DFT results

GaCd2LiTe4 (I-4)
functional: revM06
cell volume V: 515.6 Å³
number of atoms in the cell: 16
volume per atom: 32.23 Å³

CaLiIn5 (P4/mmm)
functional: PET-MAD-S 1.6 (machine-learned potential)
cell volume V (Z = 1): 171.4 Å³